Within PET-OMAD-S (machine-learned potential), W2MoSi4Ge2 (space group C2, No. 5) is found to have a volume of the unit cell (18 atoms) of 248.7 Å³.
LiBa5Au (space group P-6m2, No. 187) was studied in r2SCAN, where its volume of the unit cell equals 361.5 Å³, its number of formula units Z equals 1 and its volume per atom equals 51.64 Å³.
Within Stillinger-Weber (force field), Zn3CdSe4 (space group Cm, No. 8) is found to have a volume of the unit cell of 382.5 Å³, a number of formula units Z of 2 and a volume per atom of 23.91 Å³.
Within MACE-MPA-0 (machine-learned potential), Pt4Ge (space group Cmmm, No. 65) is found to have a volume of the unit cell of 165.3 Å³ and a number of formula units Z of 2.